Calculated properties

Q: What does r²SCAN give for NaAgF$_{4}$ (I4/mcm, tetragonal) (calculated at 300 K)?
A: The lattice thermal conductivity along the a axis within a single 100 nm grain is 1.5 W m-1 K-1, the κ$_{L}$ along b in a single 100 nm grain is 1.5 W m-1 K-1 and the c-axis κ$_{ph}$ within one 100 nm crystallite is 1.4 W m-1 K-1.